## K3CuNi2F9 (C2/m)
r²SCAN+U results
spacing between the uppermost valence band and the next one of like spin: 0.46 eV

## chalcopyrite silver gallium telluride, +0.5% uniaxial strain along [110]
r²SCAN results
direction-averaged hole mass mh (harmonic mean): 0.166 mₑ
strain energy per atom: 0.107 meV per atom
uniaxial stress (tension positive): 0.241 GPa

## C11H10N2 (P-1)
r²SCAN+rVV10 results
hole effective mass at 16° from the normal to the ac plane: 1.6 mₑ
effective mass of holes at 8° to the a-axis: 12 mₑ

## W3NiB3 (Cmcm)
r²SCAN results
(ρλ)_max (worst transport axis): 16.1 ×10⁻¹⁶ Ω m²